First-principles data

According to r²SCAN+rVV10, SrTeO3·H2O (space group P21/c, #14) has a vibrational entropy S_vib at T = 50 K of 17.6 J/(mol K), a vibrational entropy S_vib at T = 100 K of 52.8 J/(mol K), a vibrational entropy S_vib at T = 200 K of 114.4 J/(mol K), a vibrational entropy S_vib at T = 298 K of 162.4 J/(mol K), a vibrational entropy S_vib at T = 600 K of 265.6 J/(mol K) and a vibrational entropy S_vib at T = 1000 K of 352.8 J/(mol K).
At the r2SCAN meta-GGA level, Ba2HoRuO6 (space group Fm-3m) shows a vibrational entropy S_vib at T = 50 K of 22 J/(mol K), a vibrational entropy S_vib at T = 100 K of 75 J/(mol K), a vibrational entropy S_vib at T = 200 K of 173 J/(mol K), a vibrational entropy S_vib at T = 298 K of 250 J/(mol K), a vibrational entropy S_vib at T = 600 K of 406 J/(mol K) and a vibrational entropy S_vib at T = 1000 K of 529 J/(mol K).
At the r²SCAN+U level, Ca2HfVO6 (space group P21/c, #14) shows a vibrational entropy S_vib at T = 50 K of 9 J/(mol K), a vibrational entropy S_vib at T = 100 K of 44 J/(mol K), a vibrational entropy S_vib at T = 200 K of 126 J/(mol K), a vibrational entropy S_vib at T = 298 K of 198 J/(mol K), a vibrational entropy S_vib at T = 600 K of 350 J/(mol K) and a vibrational entropy S_vib at T = 1000 K of 473 J/(mol K).
At the r²SCAN+rVV10 level, Na8HfSb4 (space group Fd-3m, #227) shows a vibrational entropy S_vib at T = 50 K of 79 J/(mol K), a vibrational entropy S_vib at T = 100 K of 217 J/(mol K), a vibrational entropy S_vib at T = 200 K of 411 J/(mol K), a vibrational entropy S_vib at T = 298 K of 534 J/(mol K), a vibrational entropy S_vib at T = 600 K of 757 J/(mol K) and a vibrational entropy S_vib at T = 1000 K of 922 J/(mol K).
According to r2SCAN meta-GGA, Sc2SeO6 (space group P321, #150) has a vibrational entropy S_vib at T = 50 K of 5.4 J/(mol K), a vibrational entropy S_vib at T = 100 K of 26.1 J/(mol K), a vibrational entropy S_vib at T = 200 K of 83.7 J/(mol K), a vibrational entropy S_vib at T = 298 K of 139.5 J/(mol K), a vibrational entropy S_vib at T = 600 K of 269.1 J/(mol K) and a vibrational entropy S_vib at T = 1000 K of 377.1 J/(mol K).
According to r²SCAN+U, MgFeV(P2O7)2 (space group P1, #1) has a vibrational entropy S_vib at T = 50 K of 17 J/(mol K), a vibrational entropy S_vib at T = 100 K of 71 J/(mol K), a vibrational entropy S_vib at T = 200 K of 200 J/(mol K), a vibrational entropy S_vib at T = 298 K of 315 J/(mol K), a vibrational entropy S_vib at T = 600 K of 592 J/(mol K) and a vibrational entropy S_vib at T = 1000 K of 834 J/(mol K).
At the r²SCAN+rVV10 level, beta-ZrNI shows a vibrational entropy S_vib at T = 50 K of 8.1 J/(mol K), a vibrational entropy S_vib at T = 100 K of 26.4 J/(mol K), a vibrational entropy S_vib at T = 200 K of 57.6 J/(mol K), a vibrational entropy S_vib at T = 298 K of 80.7 J/(mol K), a vibrational entropy S_vib at T = 600 K of 128.1 J/(mol K) and a vibrational entropy S_vib at T = 1000 K of 165.0 J/(mol K).
At the r²SCAN+U level, orthorhombic GdTiO3 shows a vibrational entropy S_vib at T = 50 K of 6.5 J/(mol K), a vibrational entropy S_vib at T = 100 K of 24.5 J/(mol K), a vibrational entropy S_vib at T = 200 K of 65.5 J/(mol K), a vibrational entropy S_vib at T = 298 K of 102.0 J/(mol K), a vibrational entropy S_vib at T = 600 K of 178.5 J/(mol K) and a vibrational entropy S_vib at T = 1000 K of 240.0 J/(mol K).